{"compound": "CdNiRhSc", "space_group": "F-43m", "method": "GGA-PBEsol", "volume of the unit cell [Å³]": 245.5, "number of atoms in the cell": 16}
{"compound": "SrAg4Sb2", "space_group": "R-3m", "method": "OFR2", "volume of the unit cell (hexagonal axes) [Å³]": 479.2, "number of formula units Z": 3, "volume per atom [Å³]": 22.82}